Simulation summary

We ran r2SCAN on Hf₃CoN (Cmcm) and found that its T_Curie is 257 K, its T_ord (mean field) is 359 K, its ΘCW is 359 K and its bandwidth of the spin-wave dispersion is 376 meV.
We ran r2SCAN on KAgBeF₅ (C2/c) and found that its electron effective mass me* along the c direction is 1.2 mₑ, its effective electron mass in the b direction is 32 mₑ and its conduction-band effective mass along the bc-plane normal is 42 mₑ.
When F (Cmce) (under 1 GPa pressure) is calculated with r2SCAN+D3(BJ), the cell volume per atom is 12.6 Å³/atom.
When Ga4AlPAs4 (R3m) (-0.75% biaxial strain in the (0001) plane) is calculated with HSE06, the softest optical mode frequency at q = 0 (negative if unstable) is 48.64 1/cm.
We ran r2SCAN+rVV10 on a sheet of Pt2SSe2Te (P21) (1 layer) and found that its theoretical lowest direct bandgap is 1.811 eV.
We ran r2SCAN on NbRu₃ (I4/mmm) and found that its mean Bader atomic volume of niobium is 12.1 Å³ and its mean Bader atomic volume of ruthenium is 15.4 Å³.
We ran r2SCAN on YPt₂In₃ (P6/mmm) and found that its main component Vzz of the EFG tensor at Y is 5.82 ×10²¹ V/m², its EFG asymmetry parameter η at the Y site is 0.00, its main component Vzz of the EFG tensor at In is -12.6 ×10²¹ V/m², its EFG asymmetry parameter η at the In site is 0.53, its magnitude of e²qQ/h at the In site is 236 MHz and its max. NQR freq. (In) is 38.4 MHz.
We ran r2SCAN on RuZnGe₄ (I4/mcm) and found that its unscreened intraband plasma energy is 2.86 eV, its unscreened plasma energy (minimum over polarisation directions) is 1.73 eV, its lowest volume plasmon energy Ep is 17.89 eV, its opaque-surface solar absorptance α_sol is 44 %, its fraction of daylight transmitted by a 10-nm-thick film is 15 % and its hyperbolic bandwidth is 0.01 eV.
When Sr₂SnO₄ (Pbam) (T/K = 300) is calculated with r2SCAN, the third-order anharmonic force in classically sampled thermal configurations as a percent of the harmonic force is 17, the four-phonon share of heat-carrying phonon scattering in per cent is 5 and the percentage contribution of tunneling to thermal conductivity is 3.
When Zr3Fe (C2/m) is calculated with r2SCAN, the ħω_p is 2.40 eV, the root mean square (RMS) electron velocity on the Fermi surface is 2.19 ×10⁵ m/s, the ρλ is 20.3 ×10⁻¹⁶ Ω m², the lowest plasma frequency ωp is 1.53 eV, the maximum Drude plasma frequency is 3.45 eV and the resistivity scaling figure of merit ρλ for the best axis is 10.7 ×10⁻¹⁶ Ω m².
We ran r2SCAN on a neutral Pt-on-Sc antisite defect (Pt_Sc) (4-fold site) in Sc₆PtSe₂ (P6̄2m) (vs. pure elements, 27 atoms/cell) and found that its E_form is -1.01 eV.
When Li₂CaNpS₄ (I4̄m2) is calculated with r2SCAN, the minimum neptunium–sulfur bond distance d_min is 2.63 Å, the minimum calcium–sulfur bond distance d_min is 2.74 Å and the minimum lithium–sulfur bond distance d_min is 2.74 Å.
We ran r2SCAN on YAuTe2 (R-3m) and found that its cell volume per atom is 37.3 Å³/atom.
We ran r2SCAN+U and HSE06 on Ba₂Fe(BO₃)₂ (P1̄) and found that its electronic dielectric constant is 3.34, its ε_ion is 8.32, its optical index n is 1.83, its birefringence δ is 0.110, its below-bandgap Fresnel reflectance is 0.086 and its αe is 14.8 Å³ per formula unit.
When Cu₂WO₄ (P1̄) is calculated with r2SCAN's bands fitted to HSE06's (with spin-orbit coupling), the HSE06+SOC band gap of the bands used is 2.58 eV.
When YPt₄Ag (F4̄3m) is calculated with r2SCAN (remark: metallic, and in good metals electrons carry most of the heat), the bulk-to-shear modulus ratio is 2.38, the longitudinal wave speed cL is 4.36 km s⁻¹, the transverse sound velocity is 2.26 km s⁻¹, the mean acoustic wave velocity is 2.53 km s⁻¹, the T_Debye is 289 K and the κph,min is 0.73 W/(m·K).
We ran r2SCAN on V₆ZnGa₂ (P1̄) and found that its dNN(V–V) is 2.53 Å, its minimum vanadium–gallium bond distance d_min is 2.57 Å and its dNN(Zn–Zn) is 2.59 Å.
We ran r2SCAN on Ti₆PtSb₂ (P6̄2m) (remark: metallic, and in good metals electrons carry most of the heat) and found that its bulk-to-shear modulus ratio is 2.08, its longitudinal wave speed cL is 5.44 km s⁻¹, its transverse sound velocity is 2.95 km s⁻¹, its mean acoustic wave velocity is 3.29 km s⁻¹, its T_Debye is 373 K and its κph,min is 0.92 W/(m·K).
We ran r2SCAN with HSE06 band edges on Nb-site Ti (Ti_Nb) in fergusonite LaNbO₄ (C2/c) and found that its FWHM at room temperature of the luminescence from electron capture by a centre of charge 0 is 0.65 eV.
We ran r2SCAN on Sr₂IrCu₃Ga₄ (P4̄m2) and found that its absorption cross section per particle volume (C_abs/V) for a small sphere immersed in water, 400 to 700 nm is 26 μm²/μm³ and its absorption cross section per particle volume (C_abs/V) for a small sphere immersed in water, 700 to 1350 nm is 4.0 μm²/μm³.
When O-site N (N_O) in scheelite CaWO₄ (growth conditions most conducive to defect formation) is calculated with r2SCAN with HSE06 band edges, the formation energy in the +3 charge state with the Fermi level at the valence band maximum is -1.43 eV, the formation energy in the +2 charge state with the Fermi level at the valence band maximum is -0.60 eV, the formation energy in the +1 charge state with the Fermi level at the valence band maximum is 0.93 eV, the formation energy in the 0 charge state with the Fermi level at the valence band maximum is 2.65 eV and the formation energy in the -1 charge state with the Fermi level at the valence band maximum is 4.93 eV.
We ran r2SCAN+rVV10 on amorphous Se₄₃As₄₀Te₁₇ (remark: a learned potential made the glass) and found that its harmonic cV at 100 K is 0.211 J/g·K, its harmonic cV at 150 K is 0.247 J/g·K, its harmonic cV at 200 K is 0.264 J/g·K, its harmonic cV at 250 K is 0.273 J/g·K, its harmonic cV at room temperature is 0.279 J/g·K and its harmonic cV at 400 K is 0.284 J/g·K.
We ran PBEsol on CsGeSbCl₆ (P312) and found that its enthalpy of formation is -1.17 eV atom⁻¹.
When a sheet of B2NSb (+2.25% biaxial strain in its plane) is calculated with PET-MAD-S 1.6 (machine-learned potential) (remark: without LO-TO splitting), the highest-frequency Γ mode without LO–TO splitting is 1125 1/cm.
When NbCr2 on InP(001) is calculated with r2SCAN, the interfacial energy per unit area (γ_int) is 0.14 J/m2.
We ran r2SCAN on the (112) surface of TiAl3-type Pd3In (I4/mmm) (ending in Pd3In over Pd3In) and found that its half the trace of the surface stress tensor (tensile positive) is 2.1 N/m.
We ran r2SCAN+U on LiNi₂TeO₆ (R3) and found that its minimum tellurium–oxygen bond distance d_min is 1.92 Å, its minimum nickel–oxygen bond distance d_min is 1.95 Å and its minimum lithium–oxygen bond distance d_min is 2.00 Å.
When Rb₂CdGeTe₄ (I4̄2m) is calculated with r2SCAN, the hole effective mass mh* harmonically averaged over directions is 0.781 mₑ.
We ran r2SCAN+rVV10 on CsAgCu₂Se₂ (C2/m) and found that its theoretical bandgap is 1.71 eV.
We ran r2SCAN on TaSi₂ deposited on BP(001) and found that its interfacial energy per unit area (γ_int) is 1.92 J/m2.
When S-site As (As_S) in tetragonal Cu₂S is calculated with r2SCAN with HSE06 band edges (remark: further charges may be stable), the N_unpaired (q = 0) is 1 and the N_unpaired (q = -1) is 0.00.
When YBO₂Se (Cmc2₁) is calculated with r2SCAN, the hull distance is 0.0 meV atom⁻¹, the cohesive energy Ec is 6.42 eV atom⁻¹ and the theoretical density is 3.60 g/cm^3.